Calculated properties

## Zr<sub>2</sub>N (space group I4<sub>1</sub>/amd)
r2SCAN meta-GGA results
conventional cell volume (12 atoms): 197.2 Å³